DFT results

We ran r²SCAN and r²SCAN+rVV10 on Sr₃CaSe₄ (Cmmm, no. 65) and found that its clamped-ion dielectric permittivity ε(∞) is 4.82, its ionic contribution to the dielectric constant is 5.73, its optical index n is 2.20, its double refraction is 0.001, its optical reflectivity at photon energies below Eg is 0.140 and its αe is 31.3 Å³ per formula unit.
When amorphous Co61Fe23P16 is calculated with r2SCAN meta-GGA (remark: a learned potential made the glass), the mass density is 7.96 g/cm³.
We ran HSE06 hybrid DFT on Ra₂CrPaO₆ (Fm-3m, no. 225) and found that its calculated electronic band gap is 4.57 eV.
We ran r2SCAN meta-GGA on Pt₄Zn (I4/m, no. 87) and found that its magnetic moment is 0.00 μB/atom.
We ran HSE06 hybrid DFT on Sr₂PtHfO₆ (Fm-3m, no. 225) and found that its calculated smallest direct gap is 3.74 eV, its calculated Eg^SOC is 3.63 eV and its calculated lowest direct energy gap with spin–orbit effects is 3.65 eV.
We ran r²SCAN+rVV10 on PdSiTe4 (C2/m) and found that its N(EF) with SOC is 0.18 per eV per atom.
When BaPa₂F₁₁ (Ibam, no. 72) is calculated with r2SCAN meta-GGA, the n(F 2p) per atom summed over filled states is 5.4 and the normalized first moment of the occupied F 2p projected density of states about EF is -6.12 eV.
When an oxygen divacancy in hafnium orthosilicate (HfSiO₄) (I4₁/amd, no. 141) is calculated with HSE06 hybrid DFT, the μ_spin(q = +4) is 0 Bohr magnetons, the μ_spin(q = +2) is 0 Bohr magnetons, the μ_spin(q = +1) is 1 Bohr magnetons, the μ_spin(q = 0) is 0 Bohr magnetons, the μ_spin(q = -2) is 0 Bohr magnetons and the μ_spin(q = -3) is 1 Bohr magnetons.
When SrBiPuO6 (P-31c) is calculated with r²SCAN+U, the formation energy from the elements is -2.28 eV/atom.
We ran r2SCAN meta-GGA on the (100) facet of Hf₂In₄Ga (P4/mbm, no. 127) (5.0 Å film) and found that its D(E) averaged from about 0.2 eV below to about 0.2 eV above EF is 0.638 states/eV per atom.
We ran r²SCAN+U on Fe₂W₂MoO₁₂ (P2₁/c, no. 14) and found that its ρ is 4.55 g/cm³ and its energy relative to competing phases is 29 meV atom⁻¹.
We ran r2SCAN meta-GGA on Ta2Fe3Be (R-3m) and found that its formation energy from the elements is -0.16 eV/atom.
We ran HSE06 hybrid DFT on TaMoRh₈ (Cmmm, no. 65) and found that its atomic volume is 14.1 Å³/atom.
We ran r2SCAN meta-GGA on Y₂Ir₃Al (R-3m, no. 166) and found that its bare intraband plasma frequency ħω_p is 4.17 eV, its minimum Drude plasma frequency over polarization directions is 3.38 eV, its solar absorptance of an opaque sample is 41 %, its T_lum (film thickness 10 nm) is 22 % and its absorptive part ε2 of the interband dielectric function averaged from 800 to 2500 nm is 36.
We ran r²SCAN+rVV10 on Co(0001) on MgO(110) (rock salt structure) (remark: this method failed a lab check: a work of adhesion's change between two substrates) and found that its separation work is 1.86 J/m^2, its metal–substrate work of adhesion Wa (not exceeding 2σ_metal) is 1.86 J/m^2 and its Young's contact angle is 106 degrees.
We ran DFT (PBEsol) on a Si dopant on a N site (site 1 of 3) in Mg₃CrN₄ (Pmn2₁, no. 31) (6.25% Si) and found that its total magnetic moment per cell is 1 Bohr magnetons and its largest local spin magnetic moment μ_spin is 0.520 Bohr magnetons.
We ran r²SCAN+D3 on scheelite-type sodium metaperiodate and found that its formation energy from the elements is -0.73 eV/atom. In the lab, it shows a formation enthalpy of -429.3 kJ/mol (298.15 K).
When Tl₅TiF₉ (Pmc2₁, no. 26) is calculated with r2SCAN meta-GGA, the magnetic moment is 0.00 μB/atom.
When Tl₃MnSc₃S₈ (R-3m, no. 166) is calculated with r2SCAN meta-GGA, the Tl 6s projected DOS at the Fermi level (states/eV per Tl atom) is 0.006, the Tl 6p projected DOS at the Fermi level (states/eV per Tl atom) is 0.008, the Mn 3d projected DOS at the Fermi level (states/eV per Mn atom) is 0.095, the Sc 3d projected DOS at the Fermi level (states/eV per Sc atom) is 0.006 and the S 3p projected DOS at the Fermi level (states/eV per S atom) is 0.026.
When CrSbS (P2₁3, no. 198) is calculated with r2SCAN meta-GGA, the avg. Bader charge (Cr) is 1.04 e, the avg. Bader charge (Sb) is -0.02 e and the avg. Bader charge (S) is -1.02 e.
We ran r2SCAN meta-GGA on ZrAgAu (P-6m2, no. 187) and found that its reflectance at a wavelength of 450 nm is 62 %, its reflectance at a wavelength of 550 nm is 62 %, its reflectance at a wavelength of 633 nm is 61 % and its reflectance at a wavelength of 650 nm is 59 %.
When YMg₃Ag₂ (P6₃/mmc, no. 194) is calculated with r2SCAN meta-GGA, the imaginary part of the interband dielectric function at 0.5 eV is 86, the imaginary part of the interband dielectric function at 0.75 eV is 41, the imaginary part of the interband dielectric function at 1 eV is 44, the imaginary part of the interband dielectric function at 1.25 eV is 31, the imaginary part of the interband dielectric function at 1.5 eV is 17 and the imaginary part of the interband dielectric function at 2 eV is 10.
We ran r2SCAN meta-GGA on NdBi2O4Cl (P4/mmm) (remark: without LO-TO splitting) and found that its maximum zone-center phonon frequency (no LO-TO splitting) is 530 cm⁻¹.
When C₁₈H₁₆O₄S₂ (P-1, no. 2) is calculated with r²SCAN+rVV10, the bulk modulus K is 14 GPa.
When CsLi₂AcSb₂ (P-3m1, no. 164) is calculated with r²SCAN + SOC, the VB split-off energy is 0.62 eV, the spin-orbit-induced spin splitting in the valence band is 0.00 meV, the α (VB spin splitting) is 0.00 eV Å, the conduction-electron spin splitting is 0.00 meV and the conduction-band spin-splitting constant α is 0.00 eV Å.
When YRhBi₂ (I4/mmm, no. 139) is calculated with r²SCAN+rVV10, the ρλ along the worst axis is 26.8 ×10⁻¹⁶ Ω m² and the transport spin polarisation is 7 %.
When Ni₃Bi₂S₂ (C2/m, no. 12) is calculated with r2SCAN meta-GGA, the first-neighbor distance r(Ni–S) is 2.17 Å and the first-neighbor distance r(Ni–Bi) is 2.69 Å.
We ran r2SCAN meta-GGA on CrSiSe2F (P4/mmm) and found that its electronic density of states at the Fermi level N(EF) is 0.47 per eV per atom.
When the (001) facet of TaVO₅ (P4/n, no. 85) (O (out of 5 O) termination above Ta, 4 O (out of 5 O) and 2 V, from the bulk band edges) is calculated with HSE06 hybrid DFT, the VBM depth below vacuum is 10.05 eV.
When HfAuZn (P6₃/mmc, no. 194) is calculated with r2SCAN meta-GGA, the EFG Vzz (Zn) is 0.63 ×10²¹ V/m², the asymmetry parameter of the electric field gradient at Zn is 0.11, the Zn quadrupolar coupling constant CQ (absolute value) is 1.84 MHz and the highest ν_NQR(Zn) is 0.552 MHz.
We ran r2SCAN meta-GGA on Ga₄AlP₂Sb₃ (Cm, no. 8) and found that its lattice constant a is 13.70 Å, its lattice constant b is 4.149 Å, its unit-cell parameter c is 10.17 Å, its ρ is 4.842 g/cm³, its mean NN distance is 2.483 Å and its angle between the a and c axes of the conventional cell is 119.5 degrees.
We ran r²SCAN + SOC on Ca₂BiIrO₈ (Cmmm, no. 65) (remark: The undoped crystal's own electrons and holes change the coefficient by 10 μV/K or more up to 10¹⁹ per cm³ at 600 K and up to 10²⁰ at 900 K, and the second set's often at heavier doping and lower temperature too. Those values hang on the gap, and on giving electrons and holes the same relaxation time. r2SCAN usually makes a gap too narrow. HSE06 gives these bands a gap of 1.25 eV) and found that its ratio of a-axis electrical conductivity to relaxation time at 300 K without doping is 0.0013 ×10¹⁸ per Ω m s, its ratio of a-axis electrical conductivity to relaxation time at 600 K without doping is 0.28 ×10¹⁸ per Ω m s, its ratio of a-axis electrical conductivity to relaxation time at 900 K without doping is 1.7 ×10¹⁸ per Ω m s, its σb/τ (undoped, 300 K) is 0.00053 ×10¹⁸ per Ω m s, its σb/τ (undoped, 600 K) is 0.069 ×10¹⁸ per Ω m s and its σb/τ (undoped, 900 K) is 0.36 ×10¹⁸ per Ω m s.